DFT results

Crystal & Symmetry & Case & Theory & Result \\
\hline
trigonal magnesium niobium oxide (Mg$_{4}$Nb$_{2}$O$_{9}$) & No. 165 & - & the Bethe-Salpeter equation (on r2SCAN's bands) & S$_{1}$ exciton binding energy (BSE) 1.210 eV; energy separation from S$_{1}$ to the first bright excitonic state 156 meV; splitting between the lowest singlet and the first non-dark singlet 48 meV; exciton singlet–triplet splitting 188.5 meV \\
monoclinic Cd$_{2}$O$_{14}$P$_{4}$Si & No. 15 & gap: HSE06 & the Bethe-Salpeter equation (on r2SCAN's bands) & S$_{1}$ exciton binding energy (BSE) 0.997 eV; splitting between the lowest singlet and the first non-dark singlet 52 meV; exciton singlet–triplet splitting 313.5 meV \\
cubic B$_{6}$Cd$_{4}$O$_{13}$ & No. 217 & - & the Bethe-Salpeter equation (on r2SCAN's bands) & S$_{1}$ exciton binding energy (BSE) 0.606 eV; exciton singlet–triplet splitting 63.1 meV; f$_{osc}$ (first bright exciton, optimal polarization) 3.58 per nm³; first bright exciton's total oscillator strength 3.58 per nm³; splitting between the lowest singlet and the first non-dark singlet 0.000 meV; energy separation from S$_{1}$ to the first bright excitonic state 235 meV \\